Within PBEsol+DMFT, tetragonal P1 V1 (space group I41md, No. 109) (at the lattice parameters of WP) is found to have an electronic specific-heat coefficient γ of 0.958 mJ/(mol K²). Within PBEsol+DMFT, hexagonal Ge1 Hf3 Ru3 Si2 (space group P-62m, No. 189) is found to have an electronic specific-heat coefficient γ of 9.207 mJ/(mol K²). orthorhombic Co2 Ni1 (space group Pnma, No. 62) was studied in PBEsol+DMFT, where its electronic specific-heat coefficient γ equals 57.66 mJ/(mol K²). Within PBEsol+DMFT, tetragonal ordered NbCo2Al0.5Ga0.5 (space group I-4m2, No. 119) is found to have an electronic specific-heat coefficient γ of 7.880 mJ/(mol K²).